## BiAsTeSe2 [R3m], electrons
HSE06 with spin–orbit coupling results
Seebeck coefficient at 900 K (doping 1e+18 per cm³): -91 μV/K
Seebeck coefficient at 900 K (doping 1e+19 per cm³): -190 μV/K
Seebeck coefficient at 900 K (doping 1e+20 per cm³): -132 μV/K

## AgCuS [Cmcm]
r²SCAN with spin–orbit coupling results
remark: The undoped crystal's own electrons and holes change the coefficient by 10 μV/K or more up to 10¹⁹ per cm³ at 600 K and up to 10²⁰ at 900 K, and the second set's often at heavier doping and lower temperature too. Those values, of which some even have their sign reversed, hang on the gap, and on giving electrons and holes the same relaxation time. r2SCAN usually makes a gap too narrow. HSE06 gives these bands a gap of 1.03 eV
undoped conductivity over relaxation time (c, 300 K): 0.00057 ×10¹⁸ per Ω m s
undoped conductivity over relaxation time (c, 600 K): 0.095 ×10¹⁸ per Ω m s
undoped conductivity over relaxation time (c, 900 K): 0.70 ×10¹⁸ per Ω m s